Computed values

manganite (MnO(OH))
functional: r2SCAN meta-GGA
unit cell volume: 135.0 Å³
number of formula units Z: 4

Ir3Ru (space group P4/mmm)
functional: HISS
unit cell volume: 54.56 Å³
number of formula units Z: 1
volume per atom: 13.64 Å³

PbZn3Te4 (space group P-43m)
functional: HSE06 hybrid DFT
unit cell volume (8 atoms): 267.4 Å³
volume per atom: 33.43 Å³

Te8Se (space group C2, monoclinic)
functional: DFT-LDA
unit cell volume (Z = 2): 559.7 Å³
volume per atom: 31.09 Å³

InGaAl2Sb2As2 (space group Cm, monoclinic)
functional: r2SCAN meta-GGA
unit cell volume: 437.6 Å³
number of formula units Z: 2

Rh2AgGe (space group Fm-3m)
functional: SevenNet-0 (machine-learned potential)
unit cell volume: 240.4 Å³
number of formula units Z: 4

HfPdSi (space group Pnma, orthorhombic)
functional: SOGGA
unit cell volume: 187.3 Å³
number of formula units Z: 4

BaHgMnBr4 (space group P21/m)
functional: r²SCAN+U+rVV10
unit cell volume: 477.1 Å³
number of atoms in the cell: 14
volume per atom: 34.08 Å³

Mo7SiS16 (space group Cm, monoclinic)
functional: r²SCAN+D4
unit cell volume (48 atoms): 870.7 Å³

MgS2O7 (space group P-1, triclinic)
functional: r²SCAN+rVV10
unit cell volume (20 atoms): 261.0 Å³
volume per atom: 13.05 Å³

Ta2Nb2C3Si (space group R3m, rhombohedral)
functional: DFT-LDA
unit cell volume (hexagonal axes): 295.4 Å³
number of atoms in the cell: 24

Sc4W2Sn3C3 (space group C2/c, monoclinic)
functional: r2SCAN meta-GGA
unit cell volume (Z = 4): 787.7 Å³

LaBiAl2O6 (space group P4/mmm, tetragonal)
functional: r²SCAN+D3(BJ)-ATM
unit cell volume: 106.6 Å³
number of atoms in the cell: 10

CrMnB3 (space group Cmcm, orthorhombic)
functional: r2SCAN meta-GGA
unit cell volume (Z = 4): 160.2 Å³

CeB4 (space group P4/mbm, tetragonal)
functional: r²SCAN+D4
unit cell volume (20 atoms): 208.0 Å³
volume per atom: 10.40 Å³

low quartz (SiO2)
functional: PET-MAD-S 1.6 (machine-learned potential)
unit cell volume: 113.8 Å³
number of atoms in the cell: 9
volume per atom: 12.65 Å³

IrNiSi4 (space group C2/m, monoclinic)
functional: PET-OMat-S (machine-learned potential)
unit cell volume (24 atoms): 346.7 Å³
volume per atom: 14.44 Å³

Ba5In3Ga2Sn (space group P-6m2, hexagonal)
functional: r2SCAN meta-GGA
unit cell volume: 377.7 Å³
number of atoms in the cell: 11

Li2IrGa (space group F-43m)
functional: DFT (PBEsol)
unit cell volume: 210.2 Å³
number of formula units Z: 4

Mo (space group P63/mmc, hexagonal)
functional: DFT (PBE)
unit cell volume (2 atoms): 32.15 Å³
volume per atom: 16.07 Å³

Cu2CdZrSe4 (space group I-42m, tetragonal)
functional: SevenNet-l3i5 (machine-learned potential)
unit cell volume (Z = 2): 405.9 Å³
volume per atom: 25.37 Å³

CsTl2AsCl6 (space group R-3)
functional: r²SCAN+rVV10
unit cell volume (hexagonal axes, 30 atoms): 980.7 Å³
volume per atom: 32.69 Å³

cubic GaP
functional: PET-OMat-S (machine-learned potential)
unit cell volume (8 atoms): 167.0 Å³

AuAsTeO6 (space group C2, monoclinic)
functional: r2SCAN meta-GGA
unit cell volume: 260.3 Å³
number of atoms in the cell: 18

RhCu2Ga (space group P4/mmm, tetragonal)
functional: r2SCAN meta-GGA
unit cell volume: 50.60 Å³
number of atoms in the cell: 4

MgHg3O4 (space group I4/mmm, tetragonal)
functional: r2SCAN meta-GGA
unit cell volume (16 atoms): 217.4 Å³

CaSiO(OH)3Cl (space group P1, triclinic)
functional: r²SCAN+rVV10
unit cell volume: 120.4 Å³
number of formula units Z: 1

Cs2LiFeC6N6 (space group Fm-3m, cubic)
functional: MACE-MPA-0 (machine-learned potential)
unit cell volume (64 atoms): 1152 Å³

LaAlN2 (space group Pnma, orthorhombic)
functional: r2SCAN meta-GGA
unit cell volume: 231.5 Å³
number of atoms in the cell: 16
volume per atom: 14.47 Å³

VCo3Zn2 (space group P4/mmm, tetragonal)
functional: HSE06 hybrid DFT
unit cell volume: 68.68 Å³
number of formula units Z: 1

BaTaRuAs2 (space group I-4m2)
functional: r2SCAN meta-GGA
unit cell volume: 223.9 Å³
number of formula units Z: 2

InTaN (space group P-3m1, trigonal)
functional: r2SCAN meta-GGA
unit cell volume: 102.1 Å³
number of atoms in the cell: 6
volume per atom: 17.01 Å³